Simulation summary

Compound	Space group	Functional	Result
Ge3Si5	R3m	r2SCAN meta-GGA	volume of the conventional unit cell (hexagonal axes, 24 atoms) 505.2 Å³
NbSiC2	Pm	DFT (PBE)	volume of the conventional unit cell (Z = 5) 247.6 Å³; volume per atom 12.38 Å³